## RhCoFe₆ [P4/mmm]
DFT-r2SCAN results
energy above hull: 24 meV/atom
cohesive energy: 4.89 eV/atom
states at Fermi level: 0.32 per eV per atom
unenhanced Sommerfeld coefficient: 6.08 mJ/(mol K²)
density: 8.57 g/cm³

## LaMgGa2 [Pnma]
DFT-r2SCAN results
energy above hull: 29 meV/atom
cohesive energy: 3.44 eV/atom
states at Fermi level: 0.43 per eV per atom
unenhanced Sommerfeld coefficient: 4.04 mJ/(mol K²)
density: 5.32 g/cm³